Computed values

Within DFT (r2SCAN), Sr2Ca(BO3)2 (No. 12) (T = 600 K) is found to have a median free path (heat carriers) of 6.5 nm, a median speed (heat carriers) of 3.2 km/s and a median lifetime (heat carriers) of 1.6 ps.
VSiF6 (No. 148) (T = 300 K) was studied in r²SCAN+U, where its median free path (heat carriers) equals 36 nm, its median speed (heat carriers) equals 3.4 km/s and its median lifetime (heat carriers) equals 9.2 ps.
Ba2La2Se5 (No. 64) (T = 300 K) was studied in r²SCAN+rVV10, where its median free path (heat carriers) equals 16 nm, its median speed (heat carriers) equals 2.0 km/s and its median lifetime (heat carriers) equals 7.3 ps.
Within DFT (r2SCAN), ZrRuTe (F-43m) (at 600 K) is found to have a median free path (heat carriers) of 25 nm, a median speed (heat carriers) of 2.7 km/s and a median lifetime (heat carriers) of 7.4 ps.
Within DFT (r2SCAN), Li2CeP2 (P-3m1) (at 300 K) is found to have a median free path (heat carriers) of 60 nm, a median speed (heat carriers) of 2.9 km/s and a median lifetime (heat carriers) of 20 ps.
Ca4GeP4 (P42/nmc) (at 600 K) was studied in DFT (r2SCAN), where its median free path (heat carriers) equals 24 nm, its median speed (heat carriers) equals 3.2 km/s and its median lifetime (heat carriers) equals 6.7 ps.
Within DFT (r2SCAN), Li2ZnGeSe4 (Pc) (at 600 K) is found to have a median free path (heat carriers) of 44 nm, a median speed (heat carriers) of 1.9 km/s and a median lifetime (heat carriers) of 20 ps.
Within DFT (r2SCAN), LiInP2O7 (No. 4) (T = 600 K) is found to have a median free path (heat carriers) of 15 nm, a median speed (heat carriers) of 3.2 km/s and a median lifetime (heat carriers) of 4.0 ps.
Within r²SCAN+U, SrCaVF6 (P-31c) (at 300 K) is found to have a median free path (heat carriers) of 19 nm, a median speed (heat carriers) of 2.5 km/s and a median lifetime (heat carriers) of 6.7 ps.
Within DFT (r2SCAN), Na2GeTeO6 (No. 163) (T = 300 K) is found to have a median free path (heat carriers) of 34 nm, a median speed (heat carriers) of 3.4 km/s and a median lifetime (heat carriers) of 8.8 ps.
Within DFT (r2SCAN), La2MoSiO8 (No. 14) (T = 600 K) is found to have a median free path (heat carriers) of 3.8 nm, a median speed (heat carriers) of 2.4 km/s and a median lifetime (heat carriers) of 1.5 ps.
Within DFT (r2SCAN), ZnCO3 (Pnma) (at 300 K) is found to have a median free path (heat carriers) of 13 nm, a median speed (heat carriers) of 3.0 km/s and a median lifetime (heat carriers) of 4.1 ps.
Within DFT (r2SCAN), Y6RuO12 (No. 148) (T = 300 K) is found to have a median free path (heat carriers) of 31 nm, a median speed (heat carriers) of 3.4 km/s and a median lifetime (heat carriers) of 7.8 ps.
SrGa2P2 (No. 166) (T = 600 K) was studied in DFT (r2SCAN), where its median free path (heat carriers) equals 23 nm, its median speed (heat carriers) equals 2.8 km/s and its median lifetime (heat carriers) equals 7.1 ps.
Mg2TiSiN4 (No. 31) (T = 300 K) was studied in DFT (r2SCAN), where its median free path (heat carriers) equals 150 nm, its median speed (heat carriers) equals 4.8 km/s and its median lifetime (heat carriers) equals 30 ps.
La3MnGa5O14 (No. 150) (T = 300 K) was studied in r²SCAN+U, where its median free path (heat carriers) equals 5.3 nm, its median speed (heat carriers) equals 2.4 km/s and its median lifetime (heat carriers) equals 2.2 ps.
Mn2P2S7 (No. 5) (T = 300 K) was studied in DFT (r2SCAN), where its median free path (heat carriers) equals 41 nm, its median speed (heat carriers) equals 2.3 km/s and its median lifetime (heat carriers) equals 18 ps.
Within r²SCAN+rVV10, TaOBr2Cl (C2/m) (at 600 K) is found to have a median free path (heat carriers) of 3.1 nm, a median speed (heat carriers) of 4.5 km/s and a median lifetime (heat carriers) of 0.74 ps.
chalcopyrite CuAlTe2 (T = 600 K) was studied in r²SCAN+rVV10, where its median free path (heat carriers) equals 89 nm, its median speed (heat carriers) equals 2.1 km/s and its median lifetime (heat carriers) equals 39 ps.
Rh2O3(II)-type Al2O3 (T = 600 K) was studied in DFT (r2SCAN), where its median free path (heat carriers) equals 10 nm, its median speed (heat carriers) equals 5.7 km/s and its median lifetime (heat carriers) equals 1.6 ps.
Within DFT (r2SCAN), alpha-Ti3AlC2 (T = 300 K) is found to have a median free path (heat carriers) of 51 nm, a median speed (heat carriers) of 3.5 km/s and a median lifetime (heat carriers) of 14 ps.
Within DFT (r2SCAN), Mg3CdS4 (No. 215) (T = 600 K) is found to have a median free path (heat carriers) of 37 nm, a median speed (heat carriers) of 2.9 km/s and a median lifetime (heat carriers) of 15 ps.
Within DFT (r2SCAN), Mg2ZnSb2 (No. 72) (T = 300 K) is found to have a median free path (heat carriers) of 21 nm, a median speed (heat carriers) of 2.0 km/s and a median lifetime (heat carriers) of 9.2 ps.
Within DFT (r2SCAN), Mg6SeS5 (No. 12) (T = 300 K) is found to have a median free path (heat carriers) of 41 nm, a median speed (heat carriers) of 3.9 km/s and a median lifetime (heat carriers) of 9.5 ps.